Calculated properties

HSE06+D3(BJ) gives Pt3SnS8 (P-3m1, no. 164) a calculated electronic band gap of 0.85 eV.
DFT-r2SCAN predicts that La4PTeSe2 (P2/m, no. 10) has a mean interatomic distance between lanthanum and its 6 nearest neighbouring atoms of 3.102 Å.
DFT-HSE06 gives the (Mg_Si–F_i) defect complex in 4H-SiC (remark: shallow levels aren't counted) a highest stable charge state of 1 e and a lowest stable charge state of -3 e.
DFT-r2SCAN predicts that YCo2Ge2 (P4/nmm) has an Y 4d orbital occupancy per atom of 2.1, an occupied Y 4d band centre relative to EF of -2.78 eV, a Co 3d orbital occupancy per atom of 7.9, an occupied Co 3d band centre relative to EF of -1.78 eV, a Ge 4s orbital occupancy per atom of 1.4 and an occupied Ge 4s band centre relative to EF of -9.14 eV.
DFT-r2SCAN gives SnGa2Au3 (Pmma, no. 51) a resistivity–mean free path product along the worst axis of 22.6 ×10⁻¹⁶ Ω m².
DFT (LDA) gives a (110) film of TiMoGe4 (about 8 Å thick (on the ordered crystal's own axes)) a near-Fermi-level density of states (DOS, window half-width ≈ 0.2 eV) of 0.587 states/eV per atom.
DFT-r2SCAN gives In3Ag10 (P63/m, no. 176) an Ag 4d orbital occupancy per atom of 9.8, an occupied Ag 4d band centre relative to EF of -5.04 eV, an In 5s orbital occupancy per atom of 1.4, an occupied In 5s band centre relative to EF of -5.90 eV, an In 5p orbital occupancy per atom of 2.6 and an occupied In 5p band centre relative to EF of -3.21 eV.
DFT-r2SCAN predicts that CoPd12Sn3 (P4/mmm) has a Vzz(Co) of -3.35 ×10²¹ V/m², a ηQ(Co) of 0.00, an unsigned quadrupole coupling constant (QCC) of Co of 34.0 MHz and a max. NQR freq. (Co) of 7.28 MHz.
r2SCAN+rVV10 predicts that UMg2Tl3Te6 (C2/m, no. 12) has an elastic tensor component C46 of 8.7 GPa.
r2SCAN+rVV10 gives ordered HgSe0.8S0.2 (R3m, no. 160) a Vzz(S) of -1.80 ×10²¹ V/m², a ηQ(S) of 0.00, an unsigned quadrupole coupling constant (QCC) of S of 3.01 MHz and a max. NQR freq. (S) of 1.51 MHz.
r2SCAN with spin–orbit coupling predicts that ordered BaTe0.5Se2.5 (Cm, no. 8) (remark: The undoped crystal's own electrons and holes change the coefficient by 10 μV/K or more up to 10¹⁸ per cm³ at 600 K and up to 10¹⁹ at 900 K, and the second set's often at heavier doping and lower temperature too. Those values, of which some even have their sign reversed, hang on the gap, and on giving electrons and holes the same relaxation time. r2SCAN usually makes a gap too narrow. HSE06 gives these bands a gap of 0.99 eV) has an intrinsic Seebeck coefficient along the least conductive principal axis at 600 K of -86 μV/K and an intrinsic Seebeck coefficient along the least conductive principal axis at 900 K of -31 μV/K.
DFT-r2SCAN predicts that Ir3Ni2Mg3B (P-62m, no. 189) has a cell volume per atom of 13.0 Å³/atom.